Simulation summary

Q: What does r2SCAN give for Y5Si3 in I4/mcm?
A: The atomic volume is 24.3 Å3/atom.

Task: estimate the r2SCAN result for YGa2Bi in P4/mmm.
Answer: bismuth 6s occupation number per atom 1.6, occupied Bi 6s band center relative to the Fermi level -11.17 eV, bismuth 6p occupation number per atom 3.1 and occupied Bi 6p band center relative to the Fermi level -3.37 eV

Q: What does r2SCAN+rVV10 give for ordered ZnTe0.5Se0.5 in P-4m2?
A: The second-order elastic constant C11 is 103 GPa, the second-order elastic constant C12 is 27.4 GPa, the second-order elastic constant C13 is 47.6 GPa, the second-order elastic constant C33 is 81.0 GPa, the second-order elastic constant C44 is 36.5 GPa and the second-order elastic constant C66 is 17.2 GPa.

Task: estimate the PBEsol result for ZnAl3 in I4/mmm.
Answer: C13 63.21 GPa, C33 114.3 GPa, C44 28.19 GPa, intraband plasma frequency ωp (isotropic average) 11.78 eV, intraband plasma frequency ωp (E ∥ ab) 11.85 eV and Drude plasma frequency for light polarized along c 11.65 eV

Q: What does r2SCAN+rVV10 give for monoclinic ZrO2(110) covered by ZrSi2(001) (remark: this method failed a lab check: work of separation)?
A: The work of interfacial separation is 1.43 J/m².

Task: estimate the r2SCAN result for PtIrO4 in P2/m.
Answer: B/G ratio 2.52, longitudinal sound velocity 5.66 km/s, vt 2.88 km/s, average elastic wave velocity vm 3.23 km/s, Debye temperature (ΘD) 436 K and κL,min 1.3 W m⁻¹ K⁻¹

Q: What does LDA give for MgY3C in Pm-3m?
A: The bulk modulus K is 74 GPa.

Task: estimate the r2SCAN+rVV10 result for AuSn4(110) covered by Rh(110).
Answer: work of interfacial separation 3.65 J/m², shortest interatomic distance across the interface 2.54 Å and contact potential difference Φ(Rh) − Φ(AuSn4) 0.273 eV